Computed values

amorphous W90Si10 by r2SCAN (remark: a learned potential made the glass; some cells are partly ordered; not converged) => 300 K thermopower 1.3 uV/K
a-Ni0.68Ti0.12Ta0.11N0.09 by r2SCAN (remark: a learned potential made the glass; not converged) => 300 K thermopower 1.3 uV/K
Ni0.56Si0.23Mo0.21 amorphous alloy by r2SCAN (remark: a learned potential made the glass; not converged) => 300 K thermopower 3.3 uV/K